Simulation summary

According to the Bethe-Salpeter equation (on r2SCAN's bands, from G0W0's gap), O2 Pr2 S1 (P-3m1) (remark: 4f levels left out) has a calculated lowest dipole-allowed excitonic transition energy (using the G_0W_0 gap) of 4.63 eV.
At the the Bethe-Salpeter equation (on r2SCAN's bands, from G0W0's gap) level, Br1 F2 Nd1 (R-3m) (remark: 4f levels left out) shows a calculated lowest dipole-allowed excitonic transition energy (using the G_0W_0 gap) of 7.12 eV.